C12H16Br2N2Na2O7S2 in C2, holes by HSE06 + SOC (remark: The holes are so heavy that they may hop rather than move in bands, which the calculation assumes) → Seebeck coefficient at 600 K (doping 1e+18 per cm³) 782 μV/K, Seebeck coefficient at 600 K (doping 1e+19 per cm³) 584 μV/K, Seebeck coefficient at 600 K (doping 1e+20 per cm³) 384 μV/K, Seebeck coefficient at 600 K (doping 1e+21 per cm³) 176 μV/K